r2SCAN+rVV10 gives Al2Nd4O9 (P21/c, no. 14) a cell volume (60 atoms) of 897.6 Å³.
PBE gives Al2FeNi (Fm-3m, no. 225) a conventional cell volume of 191.2 Å³ and a number of atoms in the cell of 16.
PET-OMAD-S (machine-learned potential) predicts that Al3InP4 (R3m, no. 160) has a unit cell volume (hexagonal axes) of 518.8 Å³ and a number of formula units Z of 3.
PBE gives NaCuCl2 (P3m1) a conventional cell volume of 97.28 Å³ and a number of atoms in the cell of 4.
r2SCAN+rVV10 predicts that Au5Ba12Pd (C2/m, no. 12) has a volume of the unit cell (36 atoms) of 1707 Å³.
r2SCAN+rVV10 gives Si2O3Se (Cm) a volume of the conventional unit cell of 215.8 Å³, a number of formula units Z of 2 and a volume per atom of 17.98 Å³.
HSE06 gives wolframite-type GaTaO4 (P2/c) a cell volume of 127.1 Å³ and a number of atoms in the cell of 12.
r2SCAN+U predicts that orthorhombic BiCrO3 has a unit-cell volume of 233.2 Å³ and a number of atoms in the cell of 20.
r²SCAN gives LaCoNi (Imma) a conventional cell volume of 198.0 Å³ and a number of formula units Z of 4.
r2SCAN+rVV10 predicts that Rb2PdP2 (Cmcm) has a unit cell volume of 562.6 Å³ and a number of formula units Z of 4.
PET-OMat-S (machine-learned potential) gives NbV5 (P-3m1) a cell volume of 85.81 Å³ and a number of atoms in the cell of 6.
r²SCAN predicts that Ir6RhV (P4/mmm, no. 123) has a volume of the conventional unit cell of 111.6 Å³ and a number of atoms in the cell of 8.
PBE gives HgBi2O6 (P42/mnm) a volume of the unit cell of 268.6 Å³ and a number of formula units Z of 2.
r²SCAN gives Heusler AlCo2Zr a unit cell volume of 224.8 Å³ and a number of atoms in the cell of 16.
PET-OMAD-S (machine-learned potential) gives Cu2MgS2 (P-4m2, no. 115) a conventional cell volume (5 atoms) of 83.38 Å³.
optPBE-vdW predicts that AgAlLi2 (F-43m, no. 216) has a volume of the unit cell of 253.0 Å³ and a number of formula units Z of 4.